Computed values

compound & space group & system & theory & remark & result & measured \\
\hline
α-mercury sulfide & - & Dy_Hg defect & r²SCAN+rVV10 with HSE06 band edges & 4f levels left out & E(+1/-1) - E_VBM 2.01 eV; E_CBM - E(+1/-1) 0.20 eV & - \\
monoclinic ordered SrSe0.25S0.75 & C2/m, no. 12 & Se_i defect & r²SCAN+rVV10 with HSE06 band edges & - & E(+2/+1) - E_VBM 0.28 eV; E_CBM - E(+2/+1) 2.99 eV; E(+1/0) - E_VBM 0.47 eV; E_CBM - E(+1/0) 2.81 eV & - \\
aluminum arsenide (AlAs) & - & V_Al-Be_Al associate & r2SCAN meta-GGA & Be_Al–v_Al can rearrange into a lower defect & E(-2/-3) - E_VBM 1.14 eV; E(-3/-4) - E_VBM 1.85 eV & - \\
hexagonal strontium copper arsenide SrCuAs & P63/mmc, no. 194 & H_i defect & r²SCAN with HSE06 band edges & - & E(0/-1) - E_VBM 0.01 eV; E_CBM - E(0/-1) 0.53 eV & - \\
triclinic ZnIn2TeSe3 & P1, no. 1 & H_i defect & r²SCAN+rVV10 with HSE06 band edges & - & E(+1/-1) - E_VBM 1.30 eV; E_CBM - E(+1/-1) 0.36 eV & - \\
AgMg2AlSe4 & I-42m & Se vacancy & DD-RSH-CAM & - & E(+2/0) - E_VBM 1.76 eV; E_CBM - E(+2/0) 1.93 eV; E(0/-1) - E_VBM 3.39 eV; E_CBM - E(0/-1) 0.30 eV & - \\
rhombohedral ordered PbZr0.5Ti0.5O3 & R3m, no. 160 & Ta_i defect & HSE06 hybrid DFT & - & E(+4/+3) - E_VBM 3.11 eV; E_CBM - E(+4/+3) 0.79 eV & - \\
rhombohedral ordered Mg0.5Zn0.5Se & R3m, no. 160 & Zn_Se defect, at (0, 0, 0.13), Wyckoff 3a & HSE06 hybrid DFT & - & E(+2/+1) - E_VBM 1.53 eV; E_CBM - E(+2/+1) 1.23 eV; E(+1/0) - E_VBM 1.87 eV; E_CBM - E(+1/0) 0.90 eV; E(0/-1) - E_VBM 2.59 eV; E_CBM - E(0/-1) 0.18 eV & - \\
tetragonal calcium copper nitride CaCuN & P42/mmc, no. 131 & La_Ca defect & DD-RSH-CAM & further charges may be stable & E(+1/0) - E_VBM 1.88 eV; E_CBM - E(+1/0) 0.01 eV & - \\
monoclinic scandium selenide ScSe2 & C2/m, no. 12 & As_Se defect, 4i site at (0.46, 0, 0.79) & r²SCAN with HSE06 band edges & - & E(+1/0) - E_VBM 0.08 eV; E_CBM - E(+1/0) 0.82 eV; E(0/-1) - E_VBM 0.59 eV; E_CBM - E(0/-1) 0.31 eV & - \\
monoclinic barium trimolybdate (BaMo3O10) & P21/c, no. 14 & N_O defect, 4e site (0.37, 0.12, 0.11) & r²SCAN with HSE06 band edges & - & E(+3/+2) - E_VBM 1.88 eV; E_CBM - E(+3/+2) 1.89 eV & - \\
Zn3Mo2O9 & P21/m & O vacancy, site 2e at 0.34 0.25 0.74 & r²SCAN with HSE06 band edges & further charges may be stable & E(+2/0) - E_VBM 2.59 eV; E_CBM - E(+2/0) 1.90 eV; E(0/-1) - E_VBM 3.86 eV; E_CBM - E(0/-1) 0.63 eV & - \\
Rb2ThF6 & P-62m & F vacancy, site 3g at 0.67 0 0.5 & DD-RSH-CAM & further charges may be stable & E(+1/0) - E_VBM 9.95 eV; E_CBM - E(+1/0) 2.71 eV; E(0/-1) - E_VBM 11.57 eV; E_CBM - E(0/-1) 1.10 eV & - \\
GaAl3As4 & P-43m & interstitial As & HSE06 hybrid DFT & - & E(+1/-1) - E_VBM 1.15 eV; E_CBM - E(+1/-1) 0.75 eV & - \\
monoclinic ordered CuAlTe1.5Se0.5 & C2, no. 5 & F_Se defect & HSE06 hybrid DFT & - & E(+1/-1) - E_VBM 1.21 eV; E_CBM - E(+1/-1) 0.83 eV & - \\
monoclinic zirconia & P21/c, no. 14 & Ga_Zr-F_O associate & r2SCAN meta-GGA & - & E(+1/0) - E_VBM -0.10 eV; E(0/-2) - E_VBM 4.25 eV & - \\
monoclinic lanthanum calcium oxyborate (Ca4LaO(BO3)3) & Cm, no. 8 & V_Ca defect, Wyckoff site 4b, x = 0.13, y = 0.32, z = 0.34 & HSE06 hybrid DFT & - & E(-1/-2) - E_VBM 1.22 eV; E_CBM - E(-1/-2) 4.84 eV & - \\
cubic lanthanum zirconate (La2Zr2O7) & Fd-3m, no. 227 & Ce_La defect & HSE06 hybrid DFT & - & E(+1/0) - E_VBM 2.31 eV; E_CBM - E(+1/0) 3.29 eV; E(0/-2) - E_VBM 4.70 eV; E_CBM - E(0/-2) 0.90 eV; E(-2/-3) - E_VBM 5.22 eV; E_CBM - E(-2/-3) 0.39 eV & - \\
Cu2In2Te3S & C2 & Cu vacancy & HSE06 hybrid DFT & - & E(0/-1) - E_VBM 0.03 eV; E_CBM - E(0/-1) 0.96 eV & - \\
cubic hafnium oxysulfide (HfOS) & P213, no. 198 & Dy_Hf defect & HSE06 hybrid DFT & further charges may be stable; 4f levels left out & E(0/-1) - E_VBM 0.10 eV; E_CBM - E(0/-1) 3.91 eV & - \\
orthorhombic disilicon dinitride oxide (Si2N2O) & Cmc21, no. 36 & B_Si-B_Si associate & r2SCAN meta-GGA & the host may rearrange around B_Si–B_Si(0) & E(0/-1) - E_VBM 0.92 eV & - \\
Ga8As7P & F-43m & As on Ga's site, site 16e at 0.13 0.13 0.13 & HSE06 hybrid DFT & further charges may be stable & E(+2/+1) - E_VBM 0.54 eV; E_CBM - E(+2/+1) 0.95 eV; E(+1/0) - E_VBM 0.86 eV; E_CBM - E(+1/0) 0.63 eV & - \\
monoclinic ordered AgInSe0.5S1.5 & C2, no. 5 & V_Se defect & HSE06 hybrid DFT & further charges may be stable & E(+2/0) - E_VBM 0.38 eV; E_CBM - E(+2/0) 0.97 eV & - \\
monoclinic ordered Ge0.4375Si0.5625 & Pm, no. 6 & Sb_Ge defect, at (0.63, 0, 0.63), Wyckoff 1a & HSE06 hybrid DFT & further charges may be stable & E(+1/0) - E_VBM 0.96 eV; E_CBM - E(+1/0) 0.03 eV & - \\
Tl3BSe3 & P21/m & Si on B's site & r²SCAN+rVV10 with HSE06 band edges & - & E(+1/0) - E_VBM 0.66 eV; E_CBM - E(+1/0) 0.57 eV; E(0/-1) - E_VBM 0.68 eV; E_CBM - E(0/-1) 0.55 eV & - \\
silicon (Si) & - & Cu_Si defect & r²SCAN with HSE06 band edges & - & E(-1/-2) - E_VBM 1.12 eV; E_CBM - E(-1/-2) 0.03 eV & Si (Fd-3m): defect level below the conduction band 0.16 eV (for Cu, double acceptor, substitutional) \\
cubic barium magnesium molybdenum oxide Ba2MgMoO6 & Fm-3m, no. 225 & V_Mo defect & DD-RSH-CAM & - & E(+4/+3) - E_VBM 0.32 eV; E_CBM - E(+4/+3) 4.17 eV; E(-2/-6) - E_VBM 3.41 eV; E_CBM - E(-2/-6) 1.08 eV & - \\
Li3BN2 & P21/c & B vacancy & r²SCAN with HSE06 band edges & further charges may be stable & E(+3/+2) - E_VBM 0.34 eV; E_CBM - E(+3/+2) 4.37 eV; E(+2/+1) - E_VBM 1.33 eV; E_CBM - E(+2/+1) 3.37 eV; E(+1/0) - E_VBM 2.63 eV; E_CBM - E(+1/0) 2.07 eV & - \\
cubic barium stannate & Pm-3m, no. 221 & Sb_Sn defect & HSE06 hybrid DFT & further charges may be stable & E(+1/0) - E_VBM 2.51 eV; E_CBM - E(+1/0) 0.00 eV & - \\
Bi4V2O11 & P-1 & interstitial Bi & HSE06 hybrid DFT & further charges may be stable & E(+3/+2) - E_VBM 2.13 eV; E_CBM - E(+3/+2) 1.17 eV; E(+2/+1) - E_VBM 3.12 eV; E_CBM - E(+2/+1) 0.18 eV & - \\
Al2GeO4F2 & Pnma & Sb on Ge's site & r²SCAN with HSE06 band edges & - & E(+1/0) - E_VBM 4.19 eV; E_CBM - E(+1/0) 2.27 eV; E(0/-1) - E_VBM 4.56 eV; E_CBM - E(0/-1) 1.90 eV & - \\
monoclinic silver cadmium indium sulfide AgCdInS3 & Cm, no. 8 & Cd_Ag defect & r²SCAN+rVV10 with HSE06 band edges & - & E(+1/0) - E_VBM 1.23 eV; E_CBM - E(+1/0) 0.02 eV & - \\